formula & space group & functional & positron bulk lifetime τ$_{b}$ [ps] \\
\hline
Eu2Mo2O7 & Fd-3m & two-component LDA & 149.7 \\